With r2SCAN, we obtain for orthorhombic Ca₂Pd₂ZnAl [Ibam, no. 72] a 4d orbital population per Pd atom (occupied states) of 9.6, a normalized first moment of the occupied Pd 4d projected density of states about E_F of -3.36 eV, a 3d orbital population per Zn atom (occupied states) of 10, a normalized first moment of the occupied Zn 3d projected density of states about E_F of -7.38 eV, a 3p orbital population per Al atom (occupied states) of 2.5 and a normalized first moment of the occupied Al 3p projected density of states about E_F of -3.22 eV.
With r2SCAN, we obtain for trigonal Ni₂ZnGe₂ [P-3m1, no. 164] a 4p orbital population per Ge atom (occupied states) of 3.1 and a normalized first moment of the occupied Ge 4p projected density of states about E_F of -4.67 eV.
Calculations on monoclinic Sc₅Ga₃ [C2/m, no. 12] with r2SCAN yield a 3d orbital population per Sc atom (occupied states) of 1.7, a normalized first moment of the occupied Sc 3d projected density of states about E_F of -1.16 eV, a 4s orbital population per Ga atom (occupied states) of 1.3, a normalized first moment of the occupied Ga 4s projected density of states about E_F of -6.18 eV, a 4p orbital population per Ga atom (occupied states) of 2.8 and a normalized first moment of the occupied Ga 4p projected density of states about E_F of -1.66 eV.
Calculations on monoclinic Y₄RuBi [C2/c, no. 15] with r2SCAN yield a 6p orbital population per Bi atom (occupied states) of 3.8 and a normalized first moment of the occupied Bi 6p projected density of states about E_F of -2.95 eV.